Computed values

r²SCAN predicts that B2 RhAl (space group Pm-3m) (at 1.5 GPa) has an intrinsic resistivity at 300 K of 4 uOhm cm.

r²SCAN predicts that Ta2AsP (space group P-6m2, hexagonal) (remark: doubtful) has an intrinsic resistivity at 300 K of 23 uOhm cm.

r²SCAN gives RuPtAgAl (space group F-43m, cubic) an intrinsic resistivity at 300 K of 21 uOhm cm.

PBEsol gives NbMo (space group P4/nmm, tetragonal) ((4+4) SL) an intrinsic resistivity at 300 K of 7 uOhm cm.